Calculated properties

formula	space group	system	functional	result
monoclinic silicon arsenide	-	temp. 600 K	r2SCAN+rVV10	lattice thermal conductivity along the a axis within a single 100 nm grain 1.6 W/m-K; single-grain lattice thermal conductivity κl (b axis, 100 nm grain) 14 W/m-K; intragrain lattice thermal conductivity along c for a grain size of 100 nm 2.4 W/m-K
BaAu4In2Al	R-3m	-	r2SCAN	ρλ along the worst axis 60.6 ×10⁻¹⁶ Ω m²